Computed values

ZnAu2GeS2Se2 (#42) by r2SCAN → conventional cell volume (Z = 4) 729.1 Å³
SnSiO4 (P-6m2) by MACE-MPA-0 (machine-learned potential) → conventional cell volume 274.5 Å³, number of formula units Z 2